Calculated properties

Formula, Space group, Method, Result
Y2CoRhAl4, #38, r²SCAN, elastic stiffness constant C44 35.4 GPa; elastic stiffness constant C55 56.3 GPa; elastic stiffness constant C66 92.1 GPa
Ca3Rh7B2, R-3m, r²SCAN, elastic stiffness constant C11 243 GPa; elastic stiffness constant C12 94.2 GPa; elastic stiffness constant C13 94.2 GPa; elastic stiffness constant C33 244 GPa; elastic stiffness constant C44 38.0 GPa; elastic stiffness constant C14 5.3 GPa
C14 HoMg2, -, r²SCAN, elastic stiffness constant C11 83.6 GPa; elastic stiffness constant C12 30.6 GPa; elastic stiffness constant C13 22.5 GPa; elastic stiffness constant C33 92.7 GPa; elastic stiffness constant C44 22.5 GPa
Ti2VGa3, #71, r²SCAN, elastic stiffness constant C44 59.4 GPa; elastic stiffness constant C55 29.9 GPa; elastic stiffness constant C66 143 GPa
Ge3TeSe2, #11, r²SCAN+rVV10, elastic stiffness constant C11 40.5 GPa; elastic stiffness constant C12 13.1 GPa; elastic stiffness constant C13 19.7 GPa; elastic stiffness constant C22 84.8 GPa; elastic stiffness constant C23 29.6 GPa; elastic stiffness constant C33 30.6 GPa
K3SmAs2S8, #15, r²SCAN+rVV10, elastic stiffness constant C11 38.3 GPa; elastic stiffness constant C12 11.9 GPa; elastic stiffness constant C13 16.3 GPa; elastic stiffness constant C22 28.2 GPa; elastic stiffness constant C23 9.6 GPa; elastic stiffness constant C33 44.2 GPa
MgHgS2, I-42d, r²SCAN, elastic stiffness constant C11 71.0 GPa; elastic stiffness constant C12 52.1 GPa; elastic stiffness constant C13 52.5 GPa; elastic stiffness constant C33 73.7 GPa; elastic stiffness constant C44 26.4 GPa; elastic stiffness constant C66 26.3 GPa
H-type lanthanum pyrosilicate, #2, r²SCAN, elastic stiffness constant C45 -3.1 GPa; elastic stiffness constant C46 6.6 GPa; elastic stiffness constant C56 2.5 GPa
Ba2Mg3In2, #12, r²SCAN, elastic stiffness constant C46 -1.5 GPa
BaRuO4, #14, r²SCAN, elastic stiffness constant C11 107 GPa; elastic stiffness constant C12 25.2 GPa; elastic stiffness constant C13 24.4 GPa; elastic stiffness constant C22 90.0 GPa; elastic stiffness constant C23 29.3 GPa; elastic stiffness constant C33 86.0 GPa
HoAu3, Pmmn, r²SCAN, elastic stiffness constant C11 176 GPa; elastic stiffness constant C12 88.4 GPa; elastic stiffness constant C13 92.8 GPa; elastic stiffness constant C22 134 GPa; elastic stiffness constant C23 107 GPa; elastic stiffness constant C33 195 GPa
InVF4, C2/c, r²SCAN+U, elastic stiffness constant C11 66.5 GPa; elastic stiffness constant C12 17.7 GPa; elastic stiffness constant C13 24.3 GPa; elastic stiffness constant C22 56.3 GPa; elastic stiffness constant C23 27.2 GPa; elastic stiffness constant C33 49.1 GPa